Computed values

r²SCAN run on Ti3PdN (space group I4/mcm) finished: average Ti Bader charge = 1.43 e, average Pd Bader charge = -2.28 e, average N Bader charge = -2.02 e
HSE run on CsKHgF₆ (space group P3m1, trigonal) finished: calculated bandgap = 2.52 eV
r²SCAN run on Ti₂NiIr (space group Fm3̄m, cubic), (110)-oriented surface, Ti₂NiIr termination above Ti₂NiIr finished: azimuthally averaged tensile surface stress = 3.5 N/m
r²SCAN run on TiNiRhAu (space group Pmmm, orthorhombic) finished: single-crystal elastic constant C11 = 312 GPa, single-crystal elastic constant C12 = 178 GPa, single-crystal elastic constant C13 = 166 GPa, single-crystal elastic constant C22 = 309 GPa, single-crystal elastic constant C23 = 145 GPa, single-crystal elastic constant C33 = 322 GPa
r²SCAN run on NaScB₂O₅ (space group P2₁/c, monoclinic) finished: E_above_hull = 0.0 meV/atom, cohesive energy of the solid = 6.44 eV per atom, crystal density = 2.86 g/cm3
r²SCAN run on CaPd₆Zn₅ (space group Cmmm, orthorhombic) finished: average Ca Bader charge = 1.30 e, average Pd Bader charge = -0.54 e, average Zn Bader charge = 0.39 e
r2SCAN+rVV10 run on Y₅SbS₅ (space group C2/m, monoclinic) finished: N(EF) = 0.28 per eV per atom
r²SCAN run on monoclinic Cu₂SiS₃ (remark: signs depend on the cell's orientation) finished: electronic contribution to the Pockels coefficient r21 = 1.01 pm/V, electronic contribution to the Pockels coefficient r62 = 1.02 pm/V, electronic contribution to the Pockels coefficient r42 = -1.12 pm/V, electronic contribution to the Pockels coefficient r11 = -0.88 pm/V, electronic contribution to the Pockels coefficient r23 = -1.16 pm/V, electronic contribution to the Pockels coefficient r31 = 0.53 pm/V